{"formula": "PtNi7Si8", "sg": "Cm, monoclinic", "xc": "DFT-PBEsol", "volume of the conventional unit cell (32 atoms) [Å³]": 391.4}
{"formula": "YBiO3", "sg": "P-3m1, trigonal", "xc": "MACE-MPA-0 (machine-learned potential)", "unit-cell volume [Å³]": 148.2, "number of atoms in the cell": 10, "volume per atom [Å³]": 14.82}
{"formula": "Sr4SnP", "sg": "P4/mmm, tetragonal", "xc": "DFT-r2SCAN", "unit-cell volume [Å³]": 222.3, "number of atoms in the cell": 6}
{"formula": "Sc4Ta4Sn3Ge", "sg": "I4mm, tetragonal", "xc": "DFT-HSE06", "unit cell volume [Å³]": 499.5, "number of formula units Z": 2}
{"formula": "K2MgBr2Cl2", "sg": "I4/mmm, tetragonal", "xc": "r2SCAN+rVV10", "unit-cell volume (Z = 2) [Å³]": 394.5}
{"formula": "Pt2CuAl4", "sg": "R-3m, rhombohedral", "xc": "SevenNet-0 (machine-learned potential)", "unit cell volume (hexagonal axes, 21 atoms) [Å³]": 323.6}
{"formula": "Sr3SnGe2F18", "sg": "Immm, orthorhombic", "xc": "DFT-HSE06", "cell volume [Å³]": 938.8, "number of formula units Z": 2, "volume per atom [Å³]": 19.56}
{"formula": "Sn3C2Ge", "sg": "P3m1, trigonal", "xc": "DFT-PBE", "conventional cell volume [Å³]": 122.6, "number of atoms in the cell": 6}